First-principles data

1. Ge₃PbC₆ (space group R3m, No. 160): rev-vdW-DF2 unit cell volume (hexagonal axes) 362.9 Å³, number of formula units Z 3
2. Ni₂PdSn (space group F4̄3m, No. 216): PBE unit cell volume (16 atoms) 230.5 Å³, volume per atom 14.41 Å³